Calculated properties

G0W0@r²SCAN (with r²SCAN's spin-orbit coupling added) run on spinel CdIn2Se4 (Fd-3m) finished: computed minimum direct band gap (G0W0+SOC) = 1.18 eV, lowest direct bandgap relative to the fundamental bandgap (one-shot GW with spin-orbit interaction) = 0.09 eV